NbTiN2 (P4/nmm)
functional: PBEsol
formation energy: -1.54 eV/atom

KCd2InCl6 (Fm-3m)
functional: r2SCAN+rVV10
formation energy: -1.48 eV/atom

Zr2Ni2In (P4/mbm)
functional: r2SCAN
formation energy: -0.55 eV/atom

CsAuUTe3 (Cmcm)
functional: PBE
formation energy: -0.74 eV/atom